Compound; Symmetry; Theory; Remark; Result
monoclinic GaTeI; P21/c; r2SCAN+D4; -; "shear modulus 9 GPa; Young's modulus 23 GPa"
monoclinic K2CrHf2S6; C2/m; r2SCAN shifted to the HSE06 gap; -; "refractive index at long wavelengths 2.43; electronic permittivity 5.91; refractive index at 589 nm 2.44; birefringence at long wavelengths 0.529; birefringence at 589 nm 0.570; onset of direct absorption at 1 per μm 1.59 eV"
non-crystalline AlSiOxNy (Al:Si = 56:44, O:N = 64:36); -; r2SCAN with HSE06's shift; a learned potential made the glass; "calculated Tauc gap 5.311 eV; refractive index at 633 nm 1.787"
rhombohedral CaCr4S8; R-3m; r2SCAN; -; volume 20.6 Å³/atom